DFT results

hafnium tantalum carbide (HfTa3C2) (space group P-3m1), spin-orbit: if heavy by Eliashberg theory (on r²SCAN's linear response, with PBEsol's spin-orbit correction) -> superconducting transition temperature from isotropic Eliashberg theory 1.6 K, anisotropic Eliashberg Tc (r2SCAN, with any spin-orbit correction) 1.9 K, electron-phonon coupling strength 0.57, logarithmic moment ω_log of the Eliashberg spectral function at the r2SCAN level, after any spin-orbit correction 12.2 meV, linear specific heat coefficient γel (r2SCAN, incl. any SOC correction) 9.70 mJ/(mol K²), intrinsic London penetration depth from r²SCAN, with any correction for spin-orbit coupling 71 nm